Task: estimate the r2SCAN result for CaPbP₂O₈ (No. 15) (at the lattice parameters of CaGeP₂O₈).
Answer: median energy of optical transitions 10.93 eV

Task: estimate the PBEsol result for La₃Cu₃Sb₄ (No. 220).
Answer: median energy of optical transitions 2.085 eV

Task: estimate the r2SCAN-L result for BeZrIrAl (No. 216).
Answer: median energy of optical transitions 2.640 eV

Task: estimate the WC result for cubic LaAlO3 (Pm-3m).
Answer: median energy of optical transitions 8.686 eV

Q: What does HSE06 give for CsLaCdS₃ (No. 63)?
A: The median energy of optical transitions is 6.843 eV.

Q: What does r2SCAN give for ZrSnSi₂O₈ (No. 82) (ε_biax = +1.5% in the (001) plane)?
A: The median energy of optical transitions is 10.03 eV, the E(ε) − E(0) is 6.078 meV atom⁻¹ and the mean in-plane stress (negative in compression) is 6.802 GPa.

Task: estimate the HSE06 result for CuScS₂ (No. 122).
Answer: median energy of optical transitions 6.120 eV